First-principles data

When C8H4O8Pb2 (P-1, No. 2) is calculated with r²SCAN+rVV10, the E_above_hull is 159 meV per atom, the cohesive energy is 5.37 eV per atom, the mass density is 4.50 g/cm³ and the spin-orbit-corrected formation energy per atom is -0.796 eV per atom.
We ran PET-OMat-S (machine-learned potential) on Nb1 Se8 Ta1 (P422, No. 89) and found that its softest optical mode frequency at q = 0 (negative if unstable) is 98.27 1/cm.
When As35Te53S12 glass is calculated with r²SCAN+rVV10 (remark: a learned potential made the glass), the specific heat capacity in the harmonic approximation at 100 K is 0.192 J/g·K, the specific heat capacity in the harmonic approximation at 150 K is 0.220 J/g·K, the specific heat capacity in the harmonic approximation at 200 K is 0.234 J/g·K, the specific heat capacity in the harmonic approximation at 250 K is 0.241 J/g·K, the specific heat capacity in the harmonic approximation at 300 K is 0.245 J/g·K and the specific heat capacity in the harmonic approximation at 400 K is 0.249 J/g·K.
We ran r²SCAN+rVV10 on RbPdHBr6 (P-1) and found that its hole mass along an axis tilted 20° from [110] is 0.85 mₑ and its hole eff. mass (9° from c) is 1.8 mₑ.
We ran r²SCAN+U+rVV10 on Cl4 Co1 Pd1 (C2/c, No. 15) and found that its n(Co 3d) per atom summed over filled states is 7.2, its Co 3d-band center vs. VBM (occupied states) is -3.62 eV, its n(Pd 4d) per atom summed over filled states is 8.8, its Pd 4d-band center vs. VBM (occupied states) is -1.78 eV, its n(Cl 3p) per atom summed over filled states is 5.4 and its Cl 3p-band center vs. VBM (occupied states) is -3.03 eV.
We ran r²SCAN on FeCo2Ni2 (R3m) (+1.5% biaxial strain in the (0001) plane) and found that its computed electronic band gap is 0.00 eV.
We ran r²SCAN on TaNb2Cu6In3 (Cmmm) and found that its mass density is 9.711 g/cm³, its mean nearest-neighbor separation is 2.739 Å, its unit-cell edge length a is 4.145 Å, its unit cell dimension b is 12.46 Å, its c lattice constant is 7.234 Å and its average Cu-site bond length (12 nearest neighbors) is 2.813 Å.
We ran r²SCAN on As8 Ca4 Hf3 Sc1 (R-3m, No. 166) and found that its optical reflectivity R at 450 nm is 31 %, its optical reflectivity R at 550 nm is 43 %, its optical reflectivity R at 633 nm is 42 % and its optical reflectivity R at 650 nm is 42 %.
When Ag3 Al2 La2 Ni1 (P3m1, No. 156) (same cell size and shape as La2Pd3NiAl2) is calculated with GGA-PBEsol, the near-Fermi-level density of states (DOS, window half-width ≈ 0.2 eV) is 0.781 states/eV per atom.
When Al2 Ir1 Ni2 Pd1 Ti2 (P-4m2, No. 115) is calculated with r²SCAN, the n(Pd 4d) per atom summed over filled states is 9.2, the band center ε_4d − EF of occupied Pd states is -4.46 eV, the n(Al 3p) per atom summed over filled states is 2.6 and the band center ε_3p − EF of occupied Al states is -3.89 eV.
We ran r²SCAN+rVV10 on Ce2Sb (I4/mmm) and found that its total magnetic moment per atom is 0.05 μB per atom.
When Ag4 F10 Sn1 (I4/m, No. 87) is calculated with r²SCAN, the mass density is 6.18 g/cm³.
We ran r²SCAN shifted to the HSE06 gap on Rb2NaDyF6 (Fm-3m) and found that its photon energy at which the direct absorption coefficient reaches 10 μm⁻¹ is 9.81 eV, its α_dir(589 nm) is 0.00 per μm and its limiting efficiency of a 0.5-micrometre-thick solar cell based on the direct absorption spectrum is 0.0 %.
When Cd on Ga's site next to a vacancy of N in wurtzite GaN (P63mc) is calculated with HSE06, the metastable charge-state transition level (2+/+) referenced to the VBM is 0.66 eV, the metastable charge-state transition level (2+/+) under the CBM is 2.53 eV, the metastable charge-state transition level (+/0) referenced to the VBM is 0.58 eV and the metastable charge-state transition level (+/0) under the CBM is 2.61 eV.
We ran r²SCAN with HSE06 band edges on an As antisite on the Al site (As_Al) in chalcopyrite GaAlAs2 (I-42d, No. 122) (remark: further charges may be stable) and found that its charge-state transition level (2+/+) referenced to the VBM is 0.47 eV, its charge-state transition level (2+/+) under the CBM is 1.61 eV, its charge-state transition level (+/0) referenced to the VBM is 0.92 eV, its charge-state transition level (+/0) under the CBM is 1.16 eV, its charge-state transition level (0/2−) referenced to the VBM is 2.02 eV and its charge-state transition level (0/2−) under the CBM is 0.06 eV.
When holes in the valence band of Ca1 Cd1 Sn1 (P-62m, No. 189) is calculated with r²SCAN + SOC (remark: The undoped crystal's own electrons and holes change the coefficient by 10 μV/K or more up to 10²⁰ per cm³ at 300 K, up to 10²⁰ at 600 K and up to 10²⁰ at 900 K, and the second set's often at heavier doping and lower temperature too. Those values, of which some even have their sign reversed, hang on the overlap, and on giving electrons and holes the same relaxation time. r2SCAN can close a real gap. HSE06 gives these bands no gap), the S (900 K, doping 1e+18 cm⁻³) is -76 μV/K, the S (900 K, doping 1e+19 cm⁻³) is -75 μV/K, the S (900 K, doping 1e+20 cm⁻³) is -62 μV/K and the S (900 K, doping 1e+21 cm⁻³) is 56 μV/K.
When Co1 O6 Ru1 Yb2 (P-1, No. 2) is calculated with HSE06, the computed electronic band gap is 1.55 eV.
When TaAs (P-6m2) is calculated with r²SCAN+rVV10, from the optical spectrum, the plasma frequency of the Drude term is 1.92 eV.
When Al1 Cr2 Ga2 La3 O12 (I41/acd, No. 142) is calculated with r²SCAN, the mass density is 5.82 g/cm³, the decomposition energy ΔEd (compound minus competing phases) is 32 meV per atom and the cohesive energy is 6.09 eV per atom.
We ran DD-RSH-CAM on a vacant Rb site (Va_Rb) in Li14 O14 Pb3 Rb2 (Immm, No. 71) (remark: further charges may be stable) and found that its charge-state transition level (0/−) referenced to the VBM is 1.80 eV and its charge-state transition level (0/−) under the CBM is 3.21 eV.
When VNi (P4/nmm) is calculated with GGA-PBEsol, the near-Fermi-level density of states (DOS, window half-width ≈ 0.4 eV) is 0.943 states/eV per atom.
We ran r²SCAN on Sr2TiSiO6 (P-1) (no spin) and found that its mean atomic volume is 13.0 Å³/atom.
We ran r²SCAN on Ca2Ir3O8 (C2/m) and found that its electron DOS effective mass is 5.4 mₑ, its effective density of states in the conduction band at 300 K is 3.1e+20 cm^-3, its E(next same-spin CB) − E(lowest CB) is 0.07 eV, its hole mass is 4.5 mₑ, its hole density-of-states effective mass is 7.8 mₑ and its effective DOS Nv (T = 300 K) is 5.5e+20 cm^-3.
When Zr9Re4B (P63/mmc) is calculated with r²SCAN, the density of states at the Fermi energy is 0.67 per eV per atom.
When Li2ZrI6 (R-3) is calculated with LDA, the softest optical mode frequency at q = 0 (negative if unstable) is 54.25 1/cm.
We ran r²SCAN on trinickel tetrasulfide (Ni3S4) (Fd-3m, No. 227) and found that its F_vib(50 K) is 47 meV per atom, its F_vib(100 K) is 46 meV per atom, its F_vib(200 K) is 35 meV per atom, its F_vib(298 K) is 15 meV per atom, its F_vib(600 K) is -86 meV per atom and its F_vib(1000 K) is -278 meV per atom.
We ran HSE06 + SOC on electrons as charge carriers in Ca1 Hf1 O5 Si1 (C2/c, No. 15) and found that its S (300 K, doping 1e+18 cm⁻³) is -425 μV/K, its S (300 K, doping 1e+19 cm⁻³) is -234 μV/K, its S (300 K, doping 1e+20 cm⁻³) is -100 μV/K and its S (300 K, doping 1e+21 cm⁻³) is -42 μV/K.
We ran r²SCAN on Ge2 In1 Sc5 (I4/mcm, No. 140) and found that its unscreened free-carrier plasma energy ħω_p is 1.59 eV, its minimum Drude plasma frequency over polarization directions is 1.49 eV, its lowest plasmon frequency is 14.47 eV, its plasmonic quality factor −ε1/ε2 at 633 nm is 0.01, its fraction of incident sunlight absorbed by an opaque specimen is 48 % and its visible transmittance T_vis at a film thickness of 10 nm is 37 %.
We ran r²SCAN on C14H10Cl3NO4 (C2, No. 5) and found that its electronic band gap at the r2SCAN level without SOC is 3.37 eV.
We ran r²SCAN+rVV10 on Ca2 Pt1 Sb2 (C2/m, No. 12) and found that its distance between the nearest platinum and antimony atoms is 2.65 Å, its distance between the nearest calcium and platinum atoms is 3.13 Å and its distance between the nearest calcium and antimony atoms is 3.19 Å.
When holes in the valence band of strontium hafnate (SrHfO3) (Imma, No. 74) is calculated with HSE06 + SOC, the maximum power factor per unit relaxation time (PF/τ) at 300 K is 31 ×10¹⁰ W/(m K² s), the maximum power factor per unit relaxation time (PF/τ) at 600 K is 58 ×10¹⁰ W/(m K² s) and the maximum power factor per unit relaxation time (PF/τ) at 900 K is 70 ×10¹⁰ W/(m K² s).
When C12H9BrN2 (P-1, No. 2) is calculated with r²SCAN+rVV10, the principal component of the electric field gradient at the bromine site is 6.37 ×10²¹ V/m², the EFG asymmetry parameter η at the Br site is 0.30, the Br quadrupolar coupling constant CQ (absolute value) is 47.6 MHz and the Br NQR frequency ν_NQR (highest line) is 24.1 MHz.